Simulation summary

La₂O₆W (space group C2/c, No. 15)
functional: r²SCAN
elastic constant (C44): 50.2 GPa
elastic constant (C55): 58.3 GPa
elastic constant (C66): 37.6 GPa
elastic constant (C15): 7.4 GPa
elastic constant (C25): 7.1 GPa
elastic constant (C35): 8.9 GPa

amorphous Sb40Ge24Se36
functional: r2SCAN with HSE06's shift
remark: a learned potential made the glass; this method failed a lab check: Tauc gap, between like materials
computed Tauc gap: 0.570 eV

MgO₅Te₂ (space group Pbcn, No. 60)
functional: r2SCAN with HSE06 band edges
p type limit above valence band: 0.19 eV
n type limit below conduction band: 1.19 eV

Co₂FeSi (100) on top of SnF₄ (001)
functional: r2SCAN+rVV10
shortest distance across: 1.94 Å
interface dipole: -2.73 eV

BaLaAu4, (11-20) film, about 7 Å thick (on the ordered crystal's own axes), with Pt for the outermost Au
functional: HSE06
work function: 3.47 eV

C20H15N3O2 (space group P-1)
functional: r2SCAN+rVV10 shifted to the HSE06 gap
refractive index at 589 nm (at 45° from c): 1.75
refractive index at 589 nm (at 40° from b): 1.86
refractive index at 589 nm (at 22° from a): 2.17

B₃₆CMg₃Si₉ (space group R3m, No. 160)
functional: r²SCAN
energy above hull: 0.0 meV/atom
cohesive energy: 5.80 eV/atom
density: 2.51 g/cm³

YPtSb (110) on top of CdF₂ (110)
functional: r2SCAN+rVV10
work of separation: 1.62 J/m²
shortest distance across: 2.22 Å
interface dipole: -0.0691 eV

CGeSi₂ (space group Cm, No. 8), -1.5% biaxial strain parallel to (001)
functional: PBEsol
volume: 14.7 Å³ per atom

Co₃Ni (space group I4/mmm, No. 139), uniaxial strain ∥ [110]: +2%, transverse dimensions constant
functional: r²SCAN
mean distance to the nearest neighbour: 2.476 Å
shortest distance from Ni to its first shell of neighbours: 2.474 Å
longest distance from Ni to its first shell of neighbours: 2.529 Å

Sb₄Sc₅Te (space group Immm, No. 71)
functional: r2SCAN+rVV10
states at the Fermi level: 0.25 per eV per atom

Cl₂HNa (space group R3̄m, No. 166)
functional: r2SCAN shifted to the HSE06 gap
refractive index at 589 nm (across c): 1.50
refractive index at 589 nm (along c): 1.75